First-principles data

Cs3F2I (space group P-3m1) by r²SCAN+SOC → cell volume 210.6 Å³, number of formula units Z 1, volume per atom 35.11 Å³
hexagonal FrCdCl3 (space group P6_3/mmc, #194) by PBEsol → cell volume (10 atoms) 303.3 Å³
monoclinic BaPb2O3 (space group C2/c, #15) by BEEF-vdW → cell volume (24 atoms) 551.6 Å³, volume per atom 22.98 Å³
tetragonal NaLiInGaS4 (space group I-4, #82) by SevenNet-0 (machine-learned potential) → cell volume (16 atoms) 385.2 Å³
monoclinic ZnWO4 by revPBE+D3 → cell volume (12 atoms) 134.0 Å³
NbVN2 (space group P-6m2) by PBEsol → cell volume 37.76 Å³, number of atoms in the cell 4
ZrNb3C2N2 (space group P3m1) by SevenNet-l3i5 (machine-learned potential) → cell volume (8 atoms) 92.33 Å³, volume per atom 11.54 Å³
rhombohedral CuSnF6 (space group R-3, #148) by PBEsol → cell volume (hexagonal axes, Z = 3) 322.5 Å³
monoclinic BeZnS2 (space group Cm, #8) by r²SCAN+D4 → cell volume 266.6 Å³, number of atoms in the cell 16, volume per atom 16.66 Å³
LaSbS (space group P4/nmm) by r²SCAN+rVV10 → cell volume (6 atoms) 157.7 Å³, volume per atom 26.29 Å³
LiBa2AgAs2 (space group P-6m2) by vdW-DF-cx → cell volume 162.6 Å³, number of formula units Z 1, volume per atom 27.10 Å³
cubic TbTl7 (space group Fm-3m, #225) by r²SCAN → cell volume 899.8 Å³, number of formula units Z 4
cubic AgSc2Au (space group Fm-3m, #225) by r²SCAN+SOC → cell volume 311.3 Å³, number of atoms in the cell 16, volume per atom 19.45 Å³
tetragonal MgZnO2 (space group P4/mmm, #123) by rigid-ion Morse (force field) → cell volume 37.16 Å³, number of formula units Z 1
orthorhombic TaNbC (space group Pnma, #62) by r²SCAN → cell volume (Z = 8) 334.6 Å³, volume per atom 13.94 Å³
Ca3Cu7MgZn (space group R-3m) by PET-OMAD-S (machine-learned potential) → cell volume (hexagonal axes, Z = 6) 1191 Å³, volume per atom 16.55 Å³
tetragonal Ni3Al2 (space group P4/mmm, #123) by PET-OMat-S (machine-learned potential) → cell volume (Z = 2) 117.6 Å³, volume per atom 11.76 Å³
orthorhombic TlAc3O6 (space group Cmc2_1, #36) by r²SCAN → cell volume 734.4 Å³, number of formula units Z 4, volume per atom 18.36 Å³
SrCu2O2 (space group I41/amd) by PET-OMAD-S (machine-learned potential) → cell volume (Z = 4) 284.9 Å³, volume per atom 14.24 Å³
trigonal Mo4Cr2CN5 (space group P3m1, #156) by PBEsol → cell volume (Z = 1) 110.9 Å³
orthorhombic Pd2GeSi (space group Pmc2_1, #26) by PBEsol → cell volume (8 atoms) 121.6 Å³
orthorhombic EuRu2BP (space group Cmcm, #63) by PBE+U → cell volume (20 atoms) 317.8 Å³
Zr3CN (space group R3c) by PBE → cell volume (hexagonal axes, Z = 6) 449.9 Å³, volume per atom 15.00 Å³
Cs4SnF6 (space group Cm) by r²SCAN+rVV10 → cell volume (22 atoms) 530.9 Å³